{"formula": "TaAg₂Cu₃", "sg": "P4mm", "xc": "MACE-MPA-0 (machine-learned potential)", "cell volume V [Å³]": 89.72, "number of formula units Z": 1, "volume per atom [Å³]": 14.95}
{"formula": "Mg₄Pt₂Ag", "sg": "I4/mmm", "xc": "r2SCAN", "cell volume V (14 atoms) [Å³]": 236.9, "volume per atom [Å³]": 16.92}
{"formula": "TaAg", "sg": "Cmmm", "xc": "PET-OMat-S (machine-learned potential)", "cell volume V [Å³]": 71.34, "number of formula units Z": 2}
{"formula": "MgSnO3", "sg": "P21/m", "xc": "PET-OMat-S (machine-learned potential)", "cell volume V (Z = 2) [Å³]": 136.0}
{"formula": "Mg₂Bi₂S₄IBr", "sg": "Cm", "xc": "HSE06", "cell volume V (20 atoms) [Å³]": 500.3}
{"formula": "YSc₂As₃", "sg": "I4/mmm", "xc": "SevenNet-l3i5 (machine-learned potential)", "cell volume V (Z = 2) [Å³]": 266.1}
{"formula": "Pb₂GeSSe₂", "sg": "Imm2", "xc": "mBEEF", "cell volume V [Å³]": 320.4, "number of formula units Z": 2}
{"formula": "Rb₃NiPd₂F₉", "sg": "P-3m1", "xc": "PBE+U", "cell volume V [Å³]": 237.2, "number of atoms in the cell": 15, "volume per atom [Å³]": 15.81}